(111)-oriented triclinic Ca4MgFe8O17 surface (space group P1, triclinic)
functional: r2SCAN+U+rVV10
surface energy per unit area: 1.29 J m-2

rhombohedral Al5P3Sb2 (space group R3m, rhombohedral), -1.5% biaxial strain in the (10-10) plane
functional: r2SCAN
remark: without LO-TO splitting
highest optical phonon frequency at Γ: 462 cm⁻¹

Ga2SbAs (space group I-42d), at 600 K
functional: r2SCAN+rVV10
50% thermal conductivity accumulation frequency: 45 cm⁻¹
90% thermal conductivity accumulation frequency: 109 cm⁻¹

C18H34N4NiO14 (space group P-1)
functional: r2SCAN+rVV10
net magnetic moment μ: 0.03 μ_B/atom

gamma'-MoC (space group P63/mmc), on the lattice of MoN
functional: HSE06
lowest zone-center optical phonon frequency (negative if imaginary): 163.9 cm⁻¹

Ti2AlAg (space group P4/mmm)
functional: r2SCAN
remark: doubtful: a missing or small moment may come from starting with too little spin, or none
lowest zone-center optical phonon frequency (negative if imaginary): 158.3 cm⁻¹

P6_3/mmc Lu(0001) on a Fm-3m Mg2Ge(111) substrate
functional: r2SCAN+rVV10
closest atomic contact across the interface: 2.90 Å
interfacial dipole energy: 1.05 eV

monoclinic C4H11NO3S (space group P2_1/c, monoclinic)
functional: r2SCAN + spin-orbit coupling
spin-orbit-induced spin splitting in the valence band: 0.00 meV
valence-band spin-splitting coefficient α: 0.00 eV Å
spin splitting of the conduction band: 0.00 meV
CB spin-splitting coefficient α: 0.00 eV Å

monoclinic Sr6CuRu2O12 (space group C2/m, monoclinic)
functional: r2SCAN
elastic constant C11: 196 GPa
elastic constant C12: 82.6 GPa
elastic constant C13: 80.2 GPa
elastic constant C22: 195 GPa
elastic constant C23: 82.3 GPa
elastic constant C33: 243 GPa

orthorhombic InGaPAs (space group Pmm2, orthorhombic)
functional: HSE06
lowest zone-center optical phonon frequency (negative if imaginary): 50.67 cm⁻¹

monoclinic CrPSe3S (space group C2/m, monoclinic), at 300 K
functional: r2SCAN+rVV10
median speed of heat-carrying phonons along the lowest-κ direction: 1.3 km s⁻¹
median lifetime of phonons carrying heat along the worst-conducting direction: 42 ps

orthorhombic Hf4CoN2 (space group Cmcm, orthorhombic)
functional: r2SCAN
Hf 5d PDOS at EF (states/eV/Hf atom): 0.41
Co 3d PDOS at EF (states/eV/Co atom): 0.62
N 2p PDOS at EF (states/eV/N atom): 0.067

cubic Zr6GaSi (space group Pm-3, cubic)
functional: SG4
DOS within ~0.2 eV of EF: 1.234 states/eV per atom

monoclinic Ag2TiSnO6 (space group P2/m, monoclinic)
functional: r2SCAN+rVV10
largest local moment: 0.38 μB
magnetic polarization J: 0.00 T

diamond cubic Si (space group Fd-3m), Ga on Si's site next to S on Si's site
functional: HSE06
remark: shallow levels aren't counted
highest charge state in which the defect is stable: 1 e
most negative thermodynamically stable charge state: 0 e

cubic SrW4O12 (space group Im-3m, cubic)
functional: r2SCAN+U
real part ε1 of the complex permittivity for 633 nm light: -0.22
imaginary part of the relative permittivity at 633 nm: 0.28

LaB3O6 (space group C2/c), interstitial La, in the growth that favours it most
functional: r2SCAN with HSE06 band edges
ΔEf(q = +3) with the Fermi energy at the VBM: -5.28 eV
ΔEf(q = +2) with the Fermi energy at the VBM: -1.05 eV
ΔEf(q = 0) with the Fermi energy at the VBM: 8.15 eV
ΔEf(q = -1) with the Fermi energy at the VBM: 14.10 eV

tetragonal MgRu2Si2 (space group P4/mbm, tetragonal)
functional: r2SCAN
Vzz at the Mg nucleus: 0.64 ×10²¹ V/m²
η of the EFG at Mg: 0.00
modulus of the magnesium nuclear quadrupole coupling e²Qq/h: 3.09 MHz
maximum magnesium nuclear quadrupole resonance (NQR) frequency: 0.927 MHz
Vzz at the Ru nucleus: -5.20 ×10²¹ V/m²
η of the EFG at Ru: 0.52

orthorhombic Hf2MoIn (space group Cmmm, orthorhombic)
functional: HSE03
DOS within ~0.4 eV of EF: 0.436 states/eV per atom

melt-quenched amorphous Si25.7Sr11.5O62.8
functional: r2SCAN+rVV10
remark: a learned potential made the glass
density: 3.080 g/cc
Young modulus: 62.141 GPa
avg. CN of cations: 4.841
mean bond length ⟨d⟩: 2.047 Å
formation energy E_f: -3.119 eV atom⁻¹

orthorhombic Cr2Se2ClI (space group Pmm2, orthorhombic), +2% biaxial strain in the (001) plane
functional: r2SCAN+rVV10
largest I–ligand distance in the first coordination shell: 2.696 Å
strain perpendicular to the (001) plane: -2.035 %

BaSc2SnO6 (space group P4/mmm), on the lattice of BaAl2SnO6
functional: r2SCAN
DOS within ~0.2 eV of EF: 0.189 states/eV per atom

Ba3Ta2S7 (space group I4/mmm)
functional: r2SCAN+rVV10
ε2^inter(3 eV): 8.2
ε2^inter(5 eV): 4.5

ZnInAsTe (space group R3m), As on Te's site
functional: HSE06
charge-state transition level (0/1-) referenced to the VBM: 0.04 eV
charge-state transition level (0/1-) under the CBM: 0.98 eV

monoclinic Cs4Ca4AsPSb2 (space group C2, monoclinic)
functional: HSE06
remark: doubtful: it includes the strain energy of another functional's geometry
energy relative to the ordered I4mm structure: -9.560 meV per atom

NdMg2 (space group Fd-3m)
functional: r2SCAN
average Bader charge of Nd: 0.78 e
average Bader charge of Mg: -0.39 e

tetragonal CrPt5 (space group P4/mmm, tetragonal)
functional: MACE-MPA-0 (machine-learned potential)
remark: without LO-TO splitting
highest optical phonon frequency at Γ: 244 cm⁻¹

R-3m Sb2Te3(0001) on a Pbca ZnAs(001) substrate
functional: r2SCAN+rVV10
interfacial work of separation: 0.34 J m-2
closest atomic contact across the interface: 2.90 Å
interfacial dipole energy: -0.36 eV

orthorhombic Zn2SiO5 (space group Imm2, orthorhombic)
functional: r2SCAN
elastic constant C44: 18.3 GPa
elastic constant C55: 35.5 GPa
elastic constant C66: 34.0 GPa

I4_1/amd HfSiO4(100) on a Pnma Ca2GeO4(101) substrate
functional: r2SCAN+rVV10
interfacial work of separation: 1.77 J m-2
closest atomic contact across the interface: 2.01 Å
interfacial dipole energy: 3.14 eV

monoclinic Ba2CaPbTe4 (space group P2/m, monoclinic)
functional: LDA
theoretical min. direct gap: 1.523 eV

tetragonal Mg4Sc5Al (space group P4/mmm, tetragonal), neutral Sc antisite on the Al site, 40-atom cell, from the pure elements
functional: r2SCAN+rVV10
E_f: 1.41 eV